CdBeGe₂N₄ [#82] by r2SCAN -> mean atomic volume 11.1 Å³ per atom
GeS [#11], aluminum-on-germanium substitution (AlGe) by r2SCAN+rVV10 with HSE06 band edges (remark: The perfect crystal gains by a distortion that a defect or a carrier set off in another calculation, so it is probably unstable at 0 K, and these numbers are for the undistorted form) -> zero-phonon transition energy for electron capture by the q = 0 defect 0.29 eV, structural relaxation energy after a defect of charge 0 captures an electron 0.43 eV, average phonon energy ⟨ħω⟩ for electron trapping at a defect of charge 0 27 meV, Huang–Rhys factor (lower bound) for electron capture in the 0 charge state 15.5, classical energy barrier to non-radiative electron capture by the defect in charge state 0 0.01 eV
3R-GaSe, at 1.5 GPa by HSE06+D3 -> ΔV/V -4.895 %
InGa3N4 [P-43m], N vacancy by HSE06 -> (3+/2+) defect level above the top of the valence band 0.22 eV, (3+/2+) defect level below the bottom of the conduction band 1.92 eV, (2+/1+) defect level above the top of the valence band 0.29 eV, (2+/1+) defect level below the bottom of the conduction band 1.85 eV, (1+/0) defect level above the top of the valence band 2.13 eV, (1+/0) defect level below the bottom of the conduction band 0.02 eV
Sm2ErYP4 [P2/m], neutral Er vacancy, Er-rich by r2SCAN -> unrelaxed defect formation energy 7.86 eV
MnRhTeO₆ [#163], at 600 K by r2SCAN+U (remark: metallic, and in good metals electrons carry most of the heat; the lattice part leaves out scattering by electrons, so may be too high) -> grain-interior phonon thermal conductivity parallel to a at 100 nm grain size 4.6 W m-1 K-1, b-axis κ_ph within one 100 nm crystallite 4.6 W m-1 K-1, lattice thermal conductivity κ_L of an individual 100 nm crystallite along the c axis 2.2 W m-1 K-1
GaRhF6 [R-3] by r2SCAN -> valence-band separation E_v1 − E_v2 0.03 eV
Ag5Au4Sn [P-1] by r2SCAN -> Fermi-level DOS projected onto Ag 4d orbitals (per eV per Ag atom) 0.048, Fermi-level DOS projected onto Au 5d orbitals (per eV per Au atom) 0.081, Fermi-level DOS projected onto Sn 5s orbitals (per eV per Sn atom) 0.11, Fermi-level DOS projected onto Sn 5p orbitals (per eV per Sn atom) 0.60
AlSi6P [R3m] by r2SCAN -> density ρ 2.30 g/cc, decomposition energy (negative if stable) 174 meV/atom, cohesive energy E_c 4.39 eV/atom
CdGa₂SnAs₄ [#121] by r2SCAN+rVV10 (remark: may be too low, without LO-TO splitting) -> highest lattice vibrational frequency 258 1/cm
Ag₄SiGeS₆ [#8] by r2SCAN (remark: without LO-TO splitting) -> highest-frequency Γ mode without LO–TO splitting 568 1/cm
La₄AlSbN [#63] by r2SCAN+rVV10 -> resistivity–mean free path product along the worst axis 44.0 ×10⁻¹⁶ Ω m², current spin polarisation P 0.0 %
orthorhombic Cu₃Sn(100) contact to orthorhombic KO(111) by r2SCAN+rVV10 with HSE06 band edges (remark: this method failed a lab check: a barrier's change between two metals on one substrate) -> n-type Schottky barrier 3.30 eV, p-type Schottky barrier 0.937 eV
MoNiB₂ [#62] by r2SCAN -> mean atomic volume 9.1 Å³ per atom
La2MgRuO6 [R-3] by r2SCAN -> V_zz(La) 9.01 ×10²¹ V/m², asymmetry parameter of the electric field gradient at La 0.00, La quadrupolar coupling constant C_Q (absolute value) 44.9 MHz, highest zero-field quadrupole resonance frequency of the La nuclei 9.62 MHz, V_zz(Mg) 0.45 ×10²¹ V/m², asymmetry parameter of the electric field gradient at Mg 0.00
PdAsSe [P213] by r2SCAN -> compression modulus 104 GPa